Computed values

According to DFT (r2SCAN), Si₃O₄NF (Cm, monoclinic) has a density ρ of 2.55 g/cm^3, a decomposition energy ΔEd (compound minus competing phases) of 20 meV atom⁻¹ and a cohesive energy Ec of 6.17 eV atom⁻¹. At the HSEsol level, I-Cu2WS4 (I-42m) shows a formation enthalpy of -0.40 eV atom⁻¹. At the r²SCAN+rVV10 level, Cs₂CoSe₂ (Ibam, orthorhombic) shows a maximum atomic magnetic moment μ_max of 2.31 Bohr magnetons, a magnetization of 0.00 T and an energy advantage of parallel spin alignment over the best alternative arrangement of -98 meV per magnetic atom. At the DFT (r2SCAN) level, YAu₉ (P4/m, tetragonal) shows a density ρ of 16.76 g/cm^3, a decomposition energy ΔEd (compound minus competing phases) of 22 meV atom⁻¹, a cohesive energy Ec of 3.78 eV atom⁻¹ and a density of states at the Fermi level of 0.30 per eV per atom.